DFT results

[r2SCAN shifted to the HSE06 gap] H6IrLiMg (space group P-43m): static index of refraction (electronic only) = 2.07, ε_∞ = 4.27, refractive index at 589 nm = 2.11, V_d = 34, photon energy hν at the 1 per micron onset of direct absorption = 5.55 eV, calculated optical absorption onset relative to E_g = 0.97 eV
[r2SCAN+rVV10] NdPuRb2Te4 (space group P2/m): ΔH_f = -1.56 eV/atom